DFT results

* MgSnBr₄ (P2/m): r2SCAN+rVV10 electron occupation of the 5s subshell per tin atom 2.0, occupied Sn 5s band center relative to the valence band maximum -5.18 eV, electron occupation of the 5p subshell per tin atom 1.5, electron occupation of the 4p subshell per bromine atom 5.5, occupied Br 4p band center relative to the valence band maximum -2.76 eV
* (001)-oriented ScCrPd₆ surface (P4/mmm), terminated by CrPd over 2 Pd: r2SCAN workfunction 4.70 eV
* Rh₅PtZn₆ (Cmmm): r2SCAN E_f -0.49 eV atom⁻¹
* CuMg₁₄FeO₁₆ (P4/mmm): r2SCAN+U g(E_F) 0.085 per eV per atom
* 3R-MoSeS (R3m), at 600 K: r2SCAN+rVV10 median group speed of heat-carrying modes in the direction of best heat conduction 2.8 km/s, median τ of heat-carrying phonons along the κ_max direction 14 ps
* PaAs (Fm-3m): r2SCAN E_f -1.21 eV atom⁻¹
* Sn3GeO8 (Immm), interstitial Ge: r2SCAN with HSE06 band edges (remark: further charges may be stable) (+4/+2) charge transition level above the VBM 1.76 eV, (+4/+2) charge transition level below the CBM 1.11 eV, (+2/+1) charge transition level above the VBM 2.79 eV, (+2/+1) charge transition level below the CBM 0.08 eV, (+1/0) charge transition level above the VBM 2.85 eV, donor ionization energy (+1/0) 0.02 eV
* Th₃BSe₂ (C2/m): r2SCAN+rVV10 free-carrier plasma frequency 2.94 eV, square root of the mean-square Fermi velocity 4.75 ×10⁵ m/s, λ × ρ_0 28.5 ×10⁻¹⁶ Ω m², plasma frequency along the direction where it is lowest 1.94 eV, ħω_p (max) 3.36 eV, resistivity–mean free path product along the best axis 22.5 ×10⁻¹⁶ Ω m²